Calculated properties

With DFT-r2SCAN, we obtain for Hf₄In₃ in P6/mmm a lightness (L*) of 78, a color coordinate a* of -4, a b* coordinate in CIELAB colour space of 2 and a CIELAB chroma of 5. With r2SCAN+rVV10, we obtain for CuPO₃ in Pbcm an electron band mass of 0.82 m_0. With DFT-PBEsol, we obtain for the (110) surface of Ru2PtGa3 in P4/mmm (8.6 Å film) a DOS near E_F (about ±0.2 eV) of 0.761 states/eV per atom. With DFT-r2SCAN, we obtain for MnPtSi in P6̄m2 a shortest Pt–Si bond length of 2.39 angstrom and a shortest Mn–Pt bond length of 2.81 angstrom.